Simulation summary

When In incorporated on the Cd sublattice (In_Cd) in tetragonal Mg₂CdZnO₄ (space group I4̄2m, No. 121) is calculated with r2SCAN with HSE06 band edges (remark: further charges may be stable), the donor level (1+/0) above E_v is 2.92 eV and the donor level (1+/0) below E_c is 0.07 eV.

When orthorhombic Tm₅Sb₃ (space group Pnma, No. 62) is calculated with r2SCAN+rVV10, the Drude plasma frequency is 1.44 eV, the Fermi-surface rms average of v_F is 1.83 ×10⁵ m/s, the product of resistivity and mean free path is 47.1 ×10⁻¹⁶ Ω m², the minimum plasma frequency is 1.34 eV, the largest principal plasma frequency is 1.48 eV and the electrical resistivity times electron mean free path (ρ·λ) for transport along the best axis is 41.9 ×10⁻¹⁶ Ω m².

We ran a dielectric-dependent hybrid + spin-orbit coupling on the SrSnO₃/KTaO₃ interface (substrate: KTaO₃(001)) (remark: this method failed a lab check: barrier for electrons) and found that its barrier height for electrons going from SrSnO₃ to KTaO₃ is -0.322 eV.

We ran r2SCAN on cubic NbCo₄Ir (space group F4̄3m, No. 216) and found that its Nb-site μ_spin magnitude (incl. SOC) is 0.35 μB, its Co-site μ_spin magnitude (incl. SOC) is 1.94 μB, its Ir-site μ_spin magnitude (incl. SOC) is 0.50 μB and its total spin moment (SOC included) is 7.35 μB per formula unit.

When rhombohedral CeOI₂ (space group R3m, No. 160) is calculated with revM11, the calculated lowest direct bandgap is 5.585 eV.

When Zr2Ti3Co4 (space group P21/c) is calculated with r2SCAN, the E_form is -0.21 eV/atom.

We ran r2SCAN on orthorhombic CdPbSe₂ (space group Pmc2₁, No. 26) and found that its frequency of the lowest Γ-point optical mode (negative values denote imaginary frequencies) is 13.98 cm^-1.

We ran PBEsol on the (100) surface of Mo3Ir (space group Pm-3n) and found that its vacuum work function is 4.58 eV.